Computed values

r2SCAN+U run on Ag2NiF8 in #2 finished: calculated density = 4.79 g/cm^3
PBE run on Pt2TeCl2 in #72 finished: calculated density = 6.73 g/cm^3, energy relative to the most stable decomposition products = -17 meV/atom, cohesive energy = 3.69 eV/atom
r2SCAN+rVV10 run on Ga2CrSbTe3 in #160 finished: calculated density = 5.84 g/cm^3, cohesive energy = 3.21 eV/atom
r2SCAN+rVV10 run on Ta2OsPdSn2 in #115 finished: calculated density = 12.54 g/cm^3, energy relative to the most stable decomposition products = 105 meV/atom, cohesive energy = 6.37 eV/atom
r2SCAN run on YCu2Ge2 in I4/mmm finished: calculated density = 7.19 g/cm^3, energy relative to the most stable decomposition products = -46 meV/atom, cohesive energy = 4.49 eV/atom, density of states at the Fermi energy = 0.22 per eV per atom
r2SCAN+D4 run on LaO(IO3) in #29 finished: calculated density = 5.88 g/cm^3, energy relative to the most stable decomposition products = -4 meV/atom
r2SCAN run on Y2AuZn2Sn in P3m1 finished: calculated density = 7.84 g/cm^3, energy relative to the most stable decomposition products = 25 meV/atom, cohesive energy = 3.67 eV/atom, density of states at the Fermi energy = 0.40 per eV per atom
r2SCAN+rVV10 run on CBBF (CsBe2(BO3)F2) in #155 finished: calculated density = 3.43 g/cm^3, energy relative to the most stable decomposition products = -24 meV/atom, cohesive energy = 5.87 eV/atom
r2SCAN run on NaSr2ReO6 in P21/c finished: calculated density = 5.92 g/cm^3, energy relative to the most stable decomposition products = -30 meV/atom, cohesive energy = 5.45 eV/atom
r2SCAN run on LiNbO3-type zinc metastannate in #161 finished: calculated density = 6.86 g/cm^3, energy relative to the most stable decomposition products = 32 meV/atom, cohesive energy = 4.39 eV/atom
r2SCAN run on Cs2HfW3O12 in #166 finished: calculated density = 6.97 g/cm^3, energy relative to the most stable decomposition products = 16 meV/atom, cohesive energy = 6.29 eV/atom
r2SCAN run on EuAl2H8 in #12 finished: calculated density = 2.64 g/cm^3, energy relative to the most stable decomposition products = 63 meV/atom, cohesive energy = 2.77 eV/atom, density of states at the Fermi energy = 0.02 per eV per atom